Computed values

Crystal; Space group; Case; Method; Remark; Result
monoclinic AgGaTeSe; Cc; F on the Te site; HSE06; -; "transition level above valence band (+1/-1) 0.97 eV; transition level below conduction band (+1/-1) 0.32 eV"
monoclinic platinum triiodide; C2/c; Te on the I site, Wyck. 8f, x/a = 0.14, y/b = 0.1, z/c = 0.12; r2SCAN+rVV10 with HSE06 band edges; -; "transition level above valence band (+1/0) 0.23 eV; transition level below conduction band (+1/0) 0.77 eV; transition level above valence band (0/-1) 0.83 eV; transition level below conduction band (0/-1) 0.17 eV"
orthorhombic ZnBe₂S₃; Fdd2; native Be interstitial; r2SCAN with HSE06 band edges; -; "transition level above valence band (-1/-2) 3.59 eV; transition level below conduction band (-1/-2) 0.51 eV"
rhombohedral CdGaSbS; R3m; O on the Sb site; r2SCAN+rVV10 with HSE06 band edges; -; "transition level above valence band (+1/-1) 0.75 eV; transition level below conduction band (+1/-1) 0.16 eV"
monoclinic YBiO₄; P2/c; N on the O site, 4g (0.25, 0.45, 0.98); HSE06; further charges may be stable; "transition level above valence band (0/-1) 2.01 eV; transition level below conduction band (0/-1) 0.15 eV"
hexagonal Ta₆O₁₃(TeO₃)₂; P6₃/m; native Te interstitial; DD-RSH-CAM; further charges may be stable; "transition level above valence band (-1/-2) 3.76 eV; transition level below conduction band (-1/-2) 1.52 eV"
monoclinic ordered Cd₀.₅Zn₀.₅Se; Cm; H at an interstitial site; DD-RSH-CAM; -; "transition level above valence band (+1/-1) 1.89 eV; transition level below conduction band (+1/-1) 0.50 eV"
Ca4TiN4; P-1; Sm on Ca's site, site 2i at 0.27 0.52 0.93; HSE06; 4f levels left out; "transition level above valence band (+1/0) 2.39 eV; transition level below conduction band (+1/0) 0.09 eV"
xenotime terbium orthophosphate; -; Mg on the Tb site; HSE06; "further charges may be stable; 4f levels left out"; "transition level above valence band (0/-1) 0.64 eV; transition level below conduction band (0/-1) 7.24 eV"
tetragonal CuInSiS₄; I4̄; Ni on the Cu site; r2SCAN with HSE06 band edges; -; "transition level above valence band (+1/0) 1.07 eV; transition level below conduction band (+1/0) 1.65 eV; transition level above valence band (0/-1) 2.32 eV; transition level below conduction band (0/-1) 0.40 eV"
Ca2Hf7O16; R-3; Ca on Hf's site, site 18f at 0.0 0.37 0.89; r2SCAN with HSE06 band edges; further charges may be stable; "transition level above valence band (-1/-2) 1.39 eV; transition level below conduction band (-1/-2) 4.58 eV"
Li2GeF6; P42/mnm; interstitial H; r2SCAN with HSE06 band edges; -; "transition level above valence band (+1/-1) 6.28 eV; transition level below conduction band (+1/-1) 2.54 eV"
tetragonal yttrium molybdate; P4̄2₁m; Mg on the Y site; r2SCAN with HSE06 band edges; -; "transition level above valence band (0/-1) 1.39 eV; transition level below conduction band (0/-1) 3.63 eV"
monoclinic HfO2; P21/c; Ba on Hf's site next to Ba on Hf's site; r²SCAN; a lower state of Ba_Hf–Ba_Hf(+1) may be missing; transition level above valence band (+1/0) 0.10 eV
HfZrO4; Pc; La on Hf's site next to W on Hf's site, an ordered alloy; PBE0; "some electrons of La_Hf–W_Hf(-4) may be the host's own; some electrons of La_Hf–W_Hf(-5) may be the host's own; La_Hf–W_Hf(-5) may not be converged"; transition level above valence band (-4/-5) 5.70 eV
CdAlSbTe; R3m; Al vacancy; HSE06; further charges may be stable; "transition level above valence band (+1/-1) 0.71 eV; transition level below conduction band (+1/-1) 1.07 eV; transition level above valence band (-1/-2) 0.72 eV; transition level below conduction band (-1/-2) 1.06 eV; transition level above valence band (-2/-3) 1.14 eV; transition level below conduction band (-2/-3) 0.63 eV"
alpha-aluminum oxide; R3̄c; complex formed by a native O interstitial and La on the Al site; HSE06; -; "transition level above valence band (+2/+1) 0.40 eV; transition level below conduction band (+2/+1) 7.70 eV; transition level above valence band (+1/0) 1.44 eV; transition level below conduction band (+1/0) 6.66 eV; transition level above valence band (0/-2) 4.28 eV; transition level below conduction band (0/-2) 3.82 eV"
Zn2OS; I-42d; Li on Zn's site; HSE06; further charges may be stable; "transition level above valence band (0/-1) 0.43 eV; transition level below conduction band (0/-1) 2.12 eV"
pseudowollastonite-type BaGeO3; C2/c; F on O's site, site 8f at 0.22 0.41 0.39; HSE06; -; "transition level above valence band (+1/-1) 3.69 eV; transition level below conduction band (+1/-1) 1.73 eV"
monoclinic AgAuO₂; P2₁/c; Ni on the Ag site; r2SCAN with HSE06 band edges; -; "transition level above valence band (+1/0) 0.97 eV; transition level below conduction band (+1/0) 0.84 eV"
monoclinic silver tetrachloroaurate; C2/c; Ag-on-Au antisite defect; HSE06; further charges may be stable; "transition level above valence band (0/-1) 1.19 eV; transition level below conduction band (0/-1) 0.59 eV"
cubic scandia; -; complex formed by H at an interstitial site and F on the O site; r²SCAN; -; "transition level above valence band (+2/0) 2.67 eV; transition level above valence band (0/-1) 4.64 eV; transition level above valence band (-1/-2) 4.80 eV"
hexagonal boron nitride; -; complex formed by C on the B site and C on the B site; PBE0; -; "transition level above valence band (+2/+1) 2.45 eV; transition level above valence band (+1/0) 4.19 eV; transition level above valence band (0/-1) 5.61 eV"
tetragonal LaZnSbO; P4/nmm; Te on the Sb site; HSE06; -; "transition level above valence band (+1/0) 0.58 eV; transition level below conduction band (+1/0) 0.00 eV"